## orthorhombic CdBaS2 (space group Pnma)
DFT (r2SCAN) results
total magnetic moment: 0.00 μB/formula unit

## AgHg2GaF6 (space group P-1)
DFT (r2SCAN) results
total magnetic moment: 0.00 μB/formula unit

## tetragonal PbCs2I2Cl2 (space group I4/mmm)
DFT (r2SCAN) results
total magnetic moment: 0.00 μB/formula unit

## cattierite (CoS2)
HSEsol results
total magnetic moment: 0.99 μB/formula unit

## CsFeF6 (space group R-3)
hybrid DFT (HSE06) results
remark: other calculations of this phase find no net moment
total magnetic moment: 3.00 μB/formula unit

## triclinic NH4FeBr3 (space group P1)
r2SCAN+U+rVV10 results
total magnetic moment: 0.00 μB/formula unit

## rhombohedral Bi3Ba4SiO12 (space group R-3)
DFT (r2SCAN) results
total magnetic moment: 0.00 μB/formula unit

## monoclinic SbAsO4 (space group P2_1/m)
rev-vdW-DF2 results
total magnetic moment: 0.00 μB/formula unit

## orthorhombic Be2PN3 (space group Pnma)
DFT (r2SCAN) results
total magnetic moment: 0.00 μB/formula unit

## tetragonal Ni5Co (space group P4/mmm)
HSE03 results
total magnetic moment: 6.30 μB/formula unit

## hexagonal Y4SrSi3O13 (space group P6_3)
DFT (r2SCAN) results
total magnetic moment: 0.00 μB/formula unit

## orthorhombic Cu2SrO3 (space group Cmmm)
vdW-DF-cx results
total magnetic moment: 0.00 μB/formula unit

## BaTmFe4O7 (space group C2)
r2SCAN+U results
remark: 4f moments left out
total magnetic moment: 0.00 μB/formula unit

## cubic Sr3KSiCl3 (space group Pm-3m)
r2SCAN+rVV10 results
total magnetic moment: 0.00 μB/formula unit

## LuAu3 (space group Pmmn)
DFT (r2SCAN) results
total magnetic moment: 0.00 μB/formula unit

## hexagonal PbZnAu4Mg2 (space group P6_3/mmc)
DFT (r2SCAN) results
total magnetic moment: 0.00 μB/formula unit